According to hybrid DFT (HSE06), orthorhombic Ti<sub>3</sub>O in Cmmm, No. 65 has a conventional cell volume of 105.7 Å³ and a number of atoms in the cell of 8.
According to DFT (r2SCAN), tetragonal PrTiGe in P4/nmm, No. 129 has a conventional cell volume of 138.6 Å³ and a number of atoms in the cell of 6.
At the r2SCAN+U level, tetragonal SrGdCoO<sub>4</sub> in I4mm, No. 107 shows a conventional cell volume (Z = 2) of 169.7 Å³ and a volume per atom of 12.12 Å³.
At the r2SCAN+rVV10 level, orthorhombic ThRu<sub>2</sub>Si in Cmcm, No. 63 shows a conventional cell volume of 295.0 Å³ and a number of formula units Z of 4.
At the DFT (PBE) level, monoclinic Ba<sub>2</sub>PbZn<sub>3</sub>O<sub>6</sub> in C2, No. 5 shows a conventional cell volume of 409.3 Å³ and a number of formula units Z of 2.
According to hybrid DFT (HSE06), cubic rubidium auride in Fm-3m, No. 225 has a conventional cell volume of 364.4 Å³, a number of formula units Z of 4 and a volume per atom of 45.55 Å³.
At the LAK level, cubic MgTaCo<sub>2</sub> in Fm-3m, No. 225 shows a conventional cell volume of 226.7 Å³ and a number of atoms in the cell of 16.
According to r2SCAN+U, trigonal La<sub>3</sub>Ni<sub>2</sub>TaO<sub>9</sub> in P-3m1, No. 164 has a conventional cell volume (Z = 1) of 187.1 Å³ and a volume per atom of 12.47 Å³.
At the r2SCAN+rVV10 level, C4Cl6 in C2 shows a conventional cell volume of 465.6 Å³ and a number of atoms in the cell of 20.
According to DFT (r2SCAN), trigonal BaPt<sub>3</sub>Sb<sub>2</sub> in P-3m1, No. 164 has a conventional cell volume (Z = 1) of 138.7 Å³ and a volume per atom of 23.12 Å³.
According to SevenNet-l3i5 (machine-learned potential), orthorhombic SiGeO<sub>4</sub> in Cmmm, No. 65 has a conventional cell volume of 105.4 Å³ and a number of formula units Z of 2.
At the DFT (r2SCAN) level, tetragonal SrSn<sub>2</sub>Bi in P4/mmm, No. 123 shows a conventional cell volume of 119.6 Å³ and a number of atoms in the cell of 4.
At the DFT (PBE) level, trigonal RuNiCu in P3m1, No. 156 shows a conventional cell volume (3 atoms) of 37.29 Å³.
According to DFT (PBEsol), rhombohedral LiBiSe<sub>3</sub> in R-3c, No. 167 has a conventional cell volume (hexagonal axes, Z = 6) of 722.0 Å³.
At the r2SCAN+SOC level, tetragonal AuZn<sub>2</sub>Al in I-4m2, No. 119 shows a conventional cell volume of 121.6 Å³ and a number of atoms in the cell of 8.
According to DFT (r2SCAN), rhombohedral InAlO<sub>3</sub> in R32, No. 155 has a conventional cell volume (hexagonal axes, 30 atoms) of 316.6 Å³.
At the DFT (r2SCAN) level, GdRuO3 in Pnma shows a conventional cell volume (20 atoms) of 234.2 Å³.
According to DFT (PBEsol), monoclinic LiAgIn<sub>2</sub>Se<sub>2</sub>S<sub>2</sub> in C2, No. 5 has a conventional cell volume (16 atoms) of 395.3 Å³.
At the DFT (r2SCAN) level, tetragonal CoPd<sub>12</sub>Sn<sub>3</sub> in P4/mmm, No. 123 shows a conventional cell volume of 249.4 Å³, a number of atoms in the cell of 16 and a volume per atom of 15.59 Å³.
At the r2SCAN+D3(BJ) level, rhombohedral phosphorus triiodide in R-3, No. 148 shows a conventional cell volume (hexagonal axes, 24 atoms) of 948.1 Å³.
At the PET-MAD-S 1.6+D3(BJ) (machine-learned potential) level, Al4PAs2Sb in Pm shows a conventional cell volume of 187.6 Å³, a number of formula units Z of 1 and a volume per atom of 23.45 Å³.
According to DFT (PBE), vacancy-ordered double perovskite cesium hexachlororuthenate(IV) in Fm-3m, No. 225 has a conventional cell volume (Z = 4) of 1173 Å³ and a volume per atom of 32.57 Å³.
At the DFT (PBEsol) level, hexagonal LaAg<sub>3</sub>Si<sub>2</sub> in P6/mmm, No. 191 shows a conventional cell volume of 114.2 Å³, a number of atoms in the cell of 6 and a volume per atom of 19.03 Å³.
At the DFT (r2SCAN) level, Ni7ZnSb2As2 in I4/mmm shows a conventional cell volume (Z = 2) of 363.1 Å³.
At the DFT (r2SCAN) level, La3Cu3Bi2Sb2 in I213 shows a conventional cell volume of 995.6 Å³ and a number of atoms in the cell of 40.
At the DFT (r2SCAN) level, Sc2PdIn in Fm-3m shows a conventional cell volume (Z = 4) of 322.9 Å³.
According to r2SCAN+rVV10, orthorhombic Ho<sub>5</sub>NiBi<sub>2</sub> in Pnma, No. 62 has a conventional cell volume of 847.0 Å³ and a number of formula units Z of 4.
According to DFT (PBEsol), Cu3Sn in P63/mmc has a conventional cell volume of 111.2 Å³ and a number of atoms in the cell of 8.
At the DFT (r2SCAN) level, K2CdGeCl6 in R3 shows a conventional cell volume (hexagonal axes, Z = 3) of 824.7 Å³.
According to DFT (r2SCAN), monoclinic K<sub>3</sub>Cu<sub>3</sub>AuF<sub>12</sub> in C2/c, No. 15 has a conventional cell volume of 1121 Å³ and a number of formula units Z of 4.
According to PET-MAD-S 1.6 (machine-learned potential), tetragonal Pt<sub>2</sub>Au in I4/mmm, No. 139 has a conventional cell volume of 96.67 Å³, a number of formula units Z of 2 and a volume per atom of 16.11 Å³.
According to DFT (r2SCAN), orthorhombic CuPS in Pbcn, No. 60 has a conventional cell volume (48 atoms) of 829.4 Å³.